{"formula": "rhombohedral Ti2MnZnO6", "sg": "R3", "case": "start: HSE06", "xc": "spin-polarised G0W0 from HSE06", "height of the lowest empty d state above the conduction band bottom from one-shot GW on top of HSE06 [eV]": 0.00}